According to GGA-PBEsol, BaLaAu2Sb2 (barium lanthanum gold antimonide) in P-6m2, No. 187 has a unit cell volume of 168.6 Å³ and a number of formula units Z of 1.
At the MACE-MPA-0 (machine-learned potential) level, Sr2H2O2ClBr in P3m1, No. 156 shows a unit cell volume of 160.5 Å³ and a number of atoms in the cell of 8.
According to r²SCAN+U, La4Ti2O9 (lanthanum titanium oxide) in P2/c, No. 13 has a unit cell volume (Z = 2) of 408.9 Å³ and a volume per atom of 13.63 Å³.
At the r2SCAN meta-GGA level, Zr4GeC2S in P-6m2, No. 187 shows a unit cell volume (Z = 1) of 128.5 Å³ and a volume per atom of 16.06 Å³.
According to r2SCAN meta-GGA, Na3CoO4 (sodium cobalt oxide) in I-42m, No. 121 has a unit cell volume (Z = 2) of 216.3 Å³ and a volume per atom of 13.52 Å³.
At the OFR2 level, intermetallic CoPd in P-6m2, No. 187 shows a unit cell volume of 25.72 Å³ and a number of atoms in the cell of 2.
According to r2SCAN meta-GGA, C in Fd-3m has a unit cell volume of 45.13 Å³ and a number of atoms in the cell of 8.
At the GGA-PBEsol level, Pb4MgS3Se2 in I4mm, No. 107 shows a unit cell volume (20 atoms) of 508.3 Å³ and a volume per atom of 25.41 Å³.
According to PBEsol+D3(BJ), potassium lutetium sulfide in R-3m, No. 166 has a unit cell volume (hexagonal axes, Z = 3) of 274.9 Å³ and a volume per atom of 22.91 Å³.
According to MACE-MPA-0 (machine-learned potential), Hf3GeSn2 in P3m1, No. 156 has a unit cell volume of 336.5 Å³, a number of atoms in the cell of 12 and a volume per atom of 28.04 Å³.
At the r2SCAN meta-GGA level, Er2Pt9Ga3 in Cmcm shows a unit cell volume of 925.1 Å³ and a number of atoms in the cell of 56.
At the GGA-PBEsol level, lead hafnium oxide in I4/m, No. 87 shows a unit cell volume (40 atoms) of 663.2 Å³.
According to AM05, MoRuNiAl in P4mm has a unit cell volume (4 atoms) of 52.04 Å³.
At the DFT-LDA level, tungsten(IV) sulfide in P6_3/mmc, No. 194 shows a unit cell volume of 102.5 Å³ and a number of formula units Z of 2.
At the GGA-PBEsol level, intermetallic PbGa2 in I4/mmm, No. 139 shows a unit cell volume of 133.3 Å³ and a number of formula units Z of 2.
According to GGA-PBEsol, ordered Ba0.5Sr0.5 in Pm-3m, No. 221 has a unit cell volume of 110.0 Å³, a number of atoms in the cell of 2 and a volume per atom of 55.00 Å³.